Simulation summary

tetragonal Sr2MnGe2O6N in P-421m, no. 113 | r²SCAN | unit-cell volume (Z = 2): 363.4 Å³
MnAs4 in P-1 | GGA-PBEsol | unit-cell volume: 177.6 Å³ | number of formula units Z: 2 | volume per atom: 17.76 Å³